Computed values

Compound & Symmetry & Theory & Highest phonon energy [meV] \\
\hline
Mg-Ir-Cu compound Mg$_4$IrCu & I422 & r²SCAN & 41 \\
Ca$_2$Pt$_3$CuSi$_4$ (calcium platinum copper silicide) & P-4m2 & r²SCAN & 44 \\
Ca-Pd-In compound CaPdIn & Pnma & r²SCAN & 24 \\
Sc$_4$GeTe$_3$ & Cmmm & r²SCAN & 29 \\